Simulation summary

[r2SCAN] FeAl2B2 (space group P4/mbm), Ge replacing Al (GeAl), 1 in every 16 substituted (remark: doubtful: it includes the strain energy of another functional's geometry): substitutional energy = 2.1 eV
[r2SCAN] Bi2S3O12 (space group C2/c), Se replacing S (SeS) (site 1 of 2), 1 in every 6 substituted: substitutional energy = 3.4 eV
[LDA] Ti7As2S2 (space group Imm2), Cl substituting for S, 1 in 6 (remark: doubtful: it includes the strain energy of another functional's geometry): substitutional energy = 2.1 eV
[HSE06] La7Rh3 (space group P63mc), Co substituting for Rh, 1 in 12 (remark: doubtful: it includes the strain energy of another functional's geometry): substitutional energy = 2.5 eV
[r2SCAN] RbF2 (space group I4/mmm), Ba replacing Rb (BaRb), 1 in every 8 substituted: substitutional energy = -6.5 eV
[HSE06] Au2Zn3Sn2 (space group P63/mmc), Cu substituting for Au (11-fold site), 1 in 12: substitutional energy = 0.5 eV
[MACE-MPA-0+D3(BJ) (machine-learned potential)] PdSi3P4 (space group I-42m), B replacing Si (BSi) (site 2 of 2), 1 in every 12 substituted: substitutional energy = 0.0 eV
[PBEsol] CsCl-type RuSi (space group Pm-3m), Ca substituting for Ru, 1 in 16: substitutional energy = 4.0 eV
[r2SCAN+D4] Cu4In3GaO8 (space group P2/m), N replacing O (NO) (site 3 of 4), 1 in every 16 substituted (remark: doubtful: it includes the strain energy of another functional's geometry): substitutional energy = 4.0 eV
[PET-OMAD-S (machine-learned potential)] GaAl5Sb6 (space group R3), Hg replacing Ga (HgGa), 1 in every 4 substituted: substitutional energy = 0.8 eV
[HSE06] MgCd2HgS4 (space group Pm), Bi replacing Mg (BiMg), 1 in every 4 substituted (remark: doubtful: it includes the strain energy of another functional's geometry): substitutional energy = 4.3 eV
[HSE06] Pd3Ag5 (space group Cmmm), Au replacing Ag (AuAg) (site 2 of 3), 1 in every 20 substituted: substitutional energy = -0.1 eV
[PBEsol] TiAg3Zn12 (space group P4/mmm), Au replacing Ag (AuAg) (site 1 of 2), 1 in every 6 substituted: substitutional energy = -0.4 eV
[PET-OMat-S (machine-learned potential)] Cr (space group Pm-3n), Sc substituting for Cr (12-fold site), 1 in 32: substitutional energy = 2.4 eV
[AM05] In5Al3As4Sb4 (space group R3m), Te substituting for Sb (site 4 of 4), 1 in 12 (remark: doubtful: it includes the strain energy of another functional's geometry): substitutional energy = 0.2 eV
[PBEsol] BaSr2O (space group Fd-3m), Hf replacing Sr (HfSr), 1 in every 16 substituted (remark: doubtful): substitutional energy = 0.4 eV
[r2SCAN+D4] Cd2Zn3S2Se3 (space group Imm2), In replacing Zn (InZn) (next to 2 S and 2 Se), 1 in every 9 substituted: substitutional energy = 1.5 eV
[r2SCAN] BaCuSbSe3 (space group P-1), Mg replacing Sb (MgSb), 1 in every 6 substituted: substitutional energy = -2.6 eV
[PET-OMat-S (machine-learned potential)] 1T-PtSe2 (space group P-3m1), Fe substituting for Pt, 1 in 9 (remark: doubtful: it includes the strain energy of another functional's geometry): substitutional energy = 0.6 eV
[r2SCAN] Cu2B2SSe3 (space group C2), P substituting for S, 1 in 4: substitutional energy = 0.9 eV
[r2SCAN] orthorhombic cadmium diphosphide, Fe replacing Cd (FeCd), 1 in every 8 substituted: substitutional energy = 0.9 eV
[r2SCAN+D3(BJ)-ATM+SOC] Sc3P2 (space group Pnma), As substituting for P (7-fold site), 1 in 16 (remark: doubtful: it includes the strain energy of another functional's geometry): substitutional energy = 0.3 eV
[WC] TiGaF5 (space group C2/c), La replacing Ti (LaTi), 1 in every 4 substituted (remark: doubtful: it includes the strain energy of another functional's geometry): substitutional energy = -2.5 eV
[MS-PBEl] Pt3In7 (space group Im-3m), Bi substituting for In (4-fold site), 1 in 28 (remark: doubtful: it includes the strain energy of another functional's geometry): substitutional energy = 0.8 eV